Computed values

C16H19NO (space group No. 2)
functional: r2SCAN+rVV10
electron density-of-states effective mass: 7.6 m₀
effective conduction band density of states (300 K): 5.3e+20 per cm³
energy distance from the lowest conduction band to the next: 0.00 eV
m_h*: 26 m₀
density-of-states mass m_d* for holes: 12 m₀
effective valence band density of states (300 K): 1e+21 per cm³

Mn3Ta3C (space group No. 227), double counting: fixed, bands: pbesol, kelvin: 600
functional: PBEsol+DMFT at 600 K with a fixed double counting, paramagnetic
E_g (DMFT, paramagnetic): 0.0 eV
effective mass enhancement from dynamical mean-field theory: 1.64
Sommerfeld coefficient γ per formula unit from DMFT: 45.2 mJ/(mol K²)
max. long-lived local moment m_z (DMFT, PM phase): 0.74 μ_B
max. local √⟨m_z²⟩ (DMFT): 2.14 μ_B

rock-salt KBr (space group No. 225)
functional: r2SCAN+rVV10
density: 2.83 g/cm^3
formation energy with respect to competing phases: -303 meV per atom
cohesive energy: 3.18 eV atom⁻¹
experimental value: density 2.75 g/cm³ (rocksalt), cohesive energy 142 kcal/mol (six-coordinate structure)

Zn3Ni4Co (space group No. 123)
functional: r2SCAN
average Bader volume of Co: 10.7 Å³
average Bader volume of Ni: 11.7 Å³
average Bader volume of Zn: 11.1 Å³

Ti3C2O (space group No. 12), V_Ti^0 (site 2 of 2), simulation box of 36 atoms
functional: r2SCAN
density of states within about 0.4 eV of the Fermi energy: 0.286 states/eV per atom

CuNiMg (space group No. 74)
functional: r2SCAN
CIELAB lightness L*: 84
colour parameter a*: 1
CIELAB b*: 4
C* (CIELAB color): 4

LaSbS(1 0 0) slab (space group No. 129), outermost layer half a layer of LaSbS, subsurface LaSbS
functional: r2SCAN+rVV10
out-of-plane displacement of outer lanthanum atoms (positive away from the slab centre): -0.43 Å
out-of-plane displacement of outer antimony atoms (positive away from the slab centre): 0.01 Å
out-of-plane displacement of outer sulfur atoms (positive away from the slab centre): -0.20 Å

In3Pt2, (0001) surface slab, thickness ≈ 11 Å, Ga substituted for the outermost In
functional: r2SCAN
density of states within about 0.2 eV of the Fermi energy: 0.297 states/eV per atom

Co2Fe8Si(1 0 0) slab (space group No. 12), film thickness 20.6 Å
functional: r2SCAN
remark: doubtful: it includes the strain energy of another functional's geometry
surface formation energy: 2.8 J/m²

PaNd2Cs2Se6 (space group No. 12)
functional: r2SCAN+rVV10 shifted to the HSE06 gap
remark: 4f levels left out
calculated energy difference ΔE (absorption onset minus band gap): 0.06 eV
photon energy hν at the 10 per micron onset of direct absorption: 4.24 eV
optical absorption coefficient for vertical transitions at a wavelength of 589 nm: 1.5 per μm
ideal solar cell efficiency for a 0.5 μm thick absorber with direct absorption only: 15.6 %

GaCo3 (space group No. 221), -1% isotropic strain within the (001) plane
functional: SevenNet-l3i5 (machine-learned potential)
strain energy: 0.742 meV per atom
mean biaxial stress (tension positive): -1.090 GPa

Nb4FeRu5 (space group C2/m)
functional: r2SCAN
maximum ρλ over the transport axes: 29.6 ×10⁻¹⁶ Ω m²
transport spin polarization: -3 %